| compound | symmetry | method | result |
|---|---|---|---|
| Na2TiN2 | Ibam | r2SCAN | net magnetization 0.00 μ_B/atom |
| HfZr<sub>3</sub>O<sub>8</sub> | Amm2 | SevenNet-l3i5 (machine-learned potential) | formation energy from the elements -3.35 eV/atom |
| BaPd<sub>2</sub>S<sub>4</sub> | P2<sub>1</sub>/m | HSE06 | calculated E<sub>g</sub> (direct) 1.95 eV |
| Ca3AsBr3 | Pm-3m | r²SCAN+rVV10 | calculated band gap 1.95 eV |